Calculated properties

- Zn3Te2I2 [P-4m2]: r2SCAN+D4 magnetic moment 0.00 μB/formula unit
- ThCu2Ge2 [No. 12]: r2SCAN meta-GGA magnetic moment 0.00 μB/formula unit
- AuF4 [No. 43]: r2SCAN meta-GGA magnetic moment 0.00 μB/formula unit
- Fe2MnGa [No. 225]: BEEF-vdW (remark: in its own antiferromagnetic order) magnetic moment 0.00 μB/formula unit
- MnSnGe [No. 107]: rSCAN (remark: another spin order may be lower) magnetic moment 3.05 μB/formula unit
- VSn2S6 [No. 164]: HSE03 (remark: another spin order may be lower) magnetic moment 1.00 μB/formula unit
- PdCu4Zn2 [No. 12]: r2SCAN meta-GGA magnetic moment 0.00 μB/formula unit
- CoPtAl2 [P4/mmm]: optB86b-vdW magnetic moment 0.75 μB/formula unit
- Cs2KMoF6 [Fm-3m]: r2SCAN meta-GGA magnetic moment 3.0 μB/formula unit
- MgNiGa4 [No. 63]: r2SCAN meta-GGA magnetic moment 0.00 μB/formula unit
- RhCo6Pt [No. 187]: vdW-DF2 magnetic moment 11.32 μB/formula unit
- Zr6Co6CuZn16 [No. 225]: DFT (PBE) (remark: another spin order may be lower) magnetic moment 2.29 μB/formula unit
- Li2CdAl [No. 216]: r2SCAN meta-GGA magnetic moment 0.00 μB/formula unit
- O3-cobalt dioxide: DFT-LDA (remark: other calculations of this phase find no net moment) magnetic moment 0.75 μB/formula unit
- Ba7Ta3O15 [P1]: r2SCAN meta-GGA magnetic moment 1.0 μB/formula unit
- KSrF4 [No. 141]: r2SCAN meta-GGA magnetic moment 1.00 μB/formula unit
- TmAgSe2 [No. 113]: MS-B86bl (remark: other calculations of this phase find no net moment) magnetic moment 1.94 μB/formula unit
- MgCr5Te3Se5 [No. 8]: TPSS (remark: another spin order may be lower) magnetic moment 16.00 μB/formula unit
- Ca2MgNi3N3 [No. 131]: DFT (PBEsol) magnetic moment 0.00 μB/formula unit
- Rb2Sr3I8 [R-3m]: r2SCAN meta-GGA magnetic moment 0.00 μB/formula unit
- TlPbF3 [No. 161]: PBE0 magnetic moment 0.00 μB/formula unit
- Np2N3 [No. 206]: r2SCAN meta-GGA magnetic moment 5.0 μB/formula unit
- Li2InGa2Si2As [P3m1]: r2SCAN+rVV10 magnetic moment 0.00 μB/formula unit
- C4O2S4 [No. 14]: r2SCAN+rVV10 magnetic moment 0.00 μB/formula unit